Calculated properties

Crystal  Symmetry  System  experiment  Theory  Remark  Result
InCu3BaS4  No. 40  3d core orbital of indium, reference: indium, in space group 139  -  DFT (r2SCAN)  -  E_B referred to the valence-band maximum (VBM) 444.76 eV; BE shift 0.86 eV; initial-state contribution to the core-level shift 0.05 eV; final-state part of the XPS binding energy shift 0.81 eV
In2SeS2  No. 164  -  -  r2SCAN + SOC  The undoped crystal's own electrons and holes change the coefficient by 10 μV/K or more up to 10¹⁸ per cm³ at 600 K and up to 10²⁰ at 900 K, and the second set's often at heavier doping and lower temperature too. Those values, of which some even have their sign reversed, hang on the gap, and on giving electrons and holes the same relaxation time. r2SCAN usually makes a gap too narrow. HSE06 gives these bands a gap of 1.02 eV  intrinsic conductivity per unit relaxation time (σ/τ) at T = 600 K 0.035 ×10¹⁸ per Ω m s; intrinsic conductivity per unit relaxation time (σ/τ) at T = 900 K 0.51 ×10¹⁸ per Ω m s
Na3HF2  No. 71  -  -  DFT (LDA)  -  one-third of the trace of the high-frequency dielectric tensor 2.274; mean long-wavelength refractive index 1.508
antiperovskite tetramanganese nitride  -  -  ordered moment 3.85 μB (ε, for Mn, 77 K, corner site Mn I (0,0,0), neutron diffraction)  hybrid DFT (HSE06)  -  DOS within ~0.4 eV of E_F 0.514 states/eV per atom; spin polarisation in the vicinity of the Fermi level -84.70 %; maximum local spin moment 4.202 μB